crystal & functional & unit cell volume (Z = 2) [Å³] & volume per atom [Å³] \\
\hline
2H-niobium diselenide & HSE06+D3(BJ) & 123.1 & 20.52 \\